Calculated properties

At the r2SCAN+rVV10 level, Cr3LuSe6 [R-3, No. 148] shows a unit cell volume (hexagonal axes) of 655.2 Å³ and a number of atoms in the cell of 30.
According to HSE06, rock-salt ZrO [Fm-3m, No. 225] has a unit cell volume (Z = 4) of 93.91 Å³.